| Compound | Space group | Method | Result |
|---|---|---|---|
| V3SBr7 | Cm | r2SCAN+U+rVV10 | field gradient Vzz (S) -1.09 ×10²¹ V/m²; field gradient's asymmetry (S) 0.43; quadrupole coupling size (S) 1.83 MHz; highest NQR line (S) 0.941 MHz |
| NiAuBi3 | C2/m | DFT-r2SCAN | field gradient Vzz (Ni) -0.62 ×10²¹ V/m²; field gradient's asymmetry (Ni) 0.11; quadrupole coupling size (Ni) 2.44 MHz; highest NQR line (Ni) 1.22 MHz |
| Mo2Ni5Ir2 | P-1 | DFT-r2SCAN | field gradient Vzz (Mo) 3.23 ×10²¹ V/m²; field gradient's asymmetry (Mo) 0.98; quadrupole coupling size (Mo) 1.72 MHz; highest NQR line (Mo) 0.456 MHz |
| YAg2SnS4 | I-4m2 | DFT-r2SCAN | field gradient Vzz (Y) -0.20 ×10²¹ V/m²; field gradient's asymmetry (Y) 0.02; field gradient Vzz (Sn) -0.40 ×10²¹ V/m²; field gradient's asymmetry (Sn) 0.09 |
| CaFeSi | Cmme | r2SCAN+rVV10 | field gradient Vzz (Ca) 0.15 ×10²¹ V/m²; field gradient's asymmetry (Ca) 0.95; quadrupole coupling size (Ca) 0.144 MHz; highest NQR line (Ca) 0.028 MHz; field gradient Vzz (Fe) 1.45 ×10²¹ V/m²; field gradient's asymmetry (Fe) 0.83 |
| Cs4MnBr6 | R-3c | r2SCAN+U+rVV10 | field gradient Vzz (Mn) -0.03 ×10²¹ V/m²; field gradient's asymmetry (Mn) 0.00; quadrupole coupling size (Mn) 0.238 MHz; highest NQR line (Mn) 0.071 MHz; field gradient Vzz (Br) 11.8 ×10²¹ V/m²; field gradient's asymmetry (Br) 0.18 |
| YScGa | P-62m | DFT-r2SCAN | field gradient Vzz (Y) 2.73 ×10²¹ V/m²; field gradient's asymmetry (Y) 0.63; field gradient Vzz (Sc) -1.64 ×10²¹ V/m²; field gradient's asymmetry (Sc) 0.96; quadrupole coupling size (Sc) 8.71 MHz; highest NQR line (Sc) 1.68 MHz |
| CdPb2O2At2 | C2/m | r2SCAN+rVV10 | field gradient Vzz (Cd) -19.2 ×10²¹ V/m²; field gradient's asymmetry (Cd) 0.20; field gradient Vzz (Pb) -30.8 ×10²¹ V/m²; field gradient's asymmetry (Pb) 0.68; field gradient Vzz (O) -1.74 ×10²¹ V/m²; field gradient's asymmetry (O) 0.96 |
| Ca2ZnP | Amm2 | DFT-r2SCAN | field gradient Vzz (Zn) -2.47 ×10²¹ V/m²; field gradient's asymmetry (Zn) 0.96; quadrupole coupling size (Zn) 7.27 MHz; highest NQR line (Zn) 1.94 MHz; field gradient Vzz (P) -2.72 ×10²¹ V/m²; field gradient's asymmetry (P) 0.35 |
| Cs2CrH4F10 | P21/c | r2SCAN+U | field gradient Vzz (Cs) 3.07 ×10²¹ V/m²; field gradient's asymmetry (Cs) 0.15; quadrupole coupling size (Cs) 0.255 MHz; highest NQR line (Cs) 0.054 MHz; field gradient Vzz (Cr) -10.2 ×10²¹ V/m²; field gradient's asymmetry (Cr) 0.37 |
| Ba5PdAu2O | Cmc21 | DFT-r2SCAN | field gradient Vzz (O) -0.84 ×10²¹ V/m²; field gradient's asymmetry (O) 0.34; quadrupole coupling size (O) 0.519 MHz; highest NQR line (O) 0.152 MHz |
| Cs4HTeBr | I4mm | r2SCAN+rVV10 | field gradient Vzz (Br) -1.49 ×10²¹ V/m²; field gradient's asymmetry (Br) 0.00; quadrupole coupling size (Br) 11.1 MHz; highest NQR line (Br) 5.54 MHz |